DFT results

Crystal; Symmetry; Case; Method; Remark; Result
zinc-blende BN; -; migration of the Ge interstitial, q = 0; hybrid DFT (HSE06); this method missed its lab check; migration energy barrier for 3D percolation 6.10 eV
BaTm2NiO5; Immm; -; r²SCAN+U; "4f levels left out; 4f moments left out"; "band-gap shift per unit pressure -27.2 meV/GPa; theoretical change in band gap per unit volumetric strain 4.17 eV; theoretical aV (lowest direct gap) 3.11 eV; d ln μ/d ln V of the magnetic moment μ 0.05; incompressibility K 153 GPa"
C₈H₅NO₅; P2₁/c; -; r²SCAN+rVV10; -; theoretical VBM–CBM gap 2.19 eV
VWCr2; P-3m1; -; DFT (r2SCAN); -; average volume per atom 13.9 Å^3/atom